DFT results

formula & symmetry & method & unit cell volume (Z = 1) [Å³] \\
\hline
monoclinic Rh$_{3}$PtGa$_{2}$ & P2/m & DFT-r2SCAN & 83.76 \\